Calculated properties

We ran r2SCAN on RuCo₃Ni intermetallic in R3m, rhombohedral (remark: another spin order may be lower) and found that its total spin moment per formula unit is 6.37 μB.
When Zr₁₀ON₁₀ in R3m, rhombohedral is calculated with r2SCAN, the total magnetic moment is 0.00 μB per formula unit.
We ran r2SCAN+rVV10 on CdCl2-type nickel dichloride in R-3m, rhombohedral (remark: in its own antiferromagnetic order) and found that its total spin moment is 0.00 μB per formula unit.
We ran r2SCAN on Ca₃Mg₂Cu₂Sb₄ (calcium magnesium copper antimonide) in P-3m1, trigonal and found that its magnetic moment is 0.00 μB per formula unit.
We ran OFR2 on MnCo2PdNi4 in Pmmm (remark: another spin order may be lower) and found that its total magnetization is 9.59 μB per formula unit.
We ran r2SCAN+rVV10 on FeNb₃Se₁₀ (iron niobium selenide) in Pm, monoclinic and found that its total magnetization is 2.43 μB per formula unit.
We ran PBE on KGa₂ intermetallic in Imma, orthorhombic and found that its total magnetic moment is 0.00 μB/formula unit.
We ran PBE on V₄CuAsN₂ in P-6m2, hexagonal and found that its magnetic moment per formula unit is 0.00 μB.
When Sc₁₅Mo₈ReO₄₈ (scandium molybdenum rhenium oxide) in Fmm2, orthorhombic is calculated with r2SCAN (remark: the magnetic order is undecided), the magnetic moment is 4.00 μB/formula unit.
We ran r2SCAN-L on FeNi₅ intermetallic in P4/mmm, tetragonal (remark: another spin order may be lower) and found that its total spin moment is 5.88 μB/formula unit.
When ZnInGaO4 in Cmcm is calculated with r2SCAN, the magnetic moment per formula unit is 0.00 μB.
When PaPu₄O₁₀ (protactinium plutonium oxide) in I4/m, tetragonal is calculated with r2SCAN+U, the total spin moment per formula unit is 17.00 μB.
We ran r2SCAN+rVV10 on InI3 in Pmmn and found that its net magnetic moment is 0.00 μB/formula unit.
When MnFe₆Co intermetallic in I4/mmm, tetragonal is calculated with r2SCAN+rVV10 (remark: another spin order may be lower), the total magnetic moment is 20.85 μB/formula unit.
When CuRhAsO₆ in P-31c, trigonal is calculated with r2SCAN, the net moment is 3.00 μB/formula unit.
We ran r2SCAN+D4 on Ge₂P₂S₆ in P2₁/c, monoclinic and found that its total magnetization is 0.00 μB per formula unit.
We ran r2SCAN+U on Mn5Si4O14 in P-1 and found that its magnetic moment is 0.00 μB per formula unit.
We ran PBEsol on Cr₈AlSi₃B₈ in Immm, orthorhombic and found that its total magnetization is 0.00 μB per formula unit.
When MgGeN2 in P-4m2 is calculated with r2SCAN+rVV10, the net magnetic moment is 0.00 μB/formula unit.
When Co₈NiIr intermetallic in P3m1, trigonal is calculated with PBEsol (remark: another spin order may be lower), the magnetic moment per formula unit is 13.58 μB.
When TlCe(SO4)2 in R-3m is calculated with r2SCAN+U, the total magnetization is 1.00 μB per formula unit.
We ran r2SCAN+rVV10 on Ca2AuBi in Amm2 and found that its magnetic moment per formula unit is 0.00 μB.
We ran r2SCAN on Ce₂Rh₂In intermetallic in P4/mbm, tetragonal and found that its total magnetization per formula unit is 0.47 Bohr magnetons.
When Sr2NbMoO6 in P21/c is calculated with HSE06, the net magnetic moment is 0.00 μB per formula unit.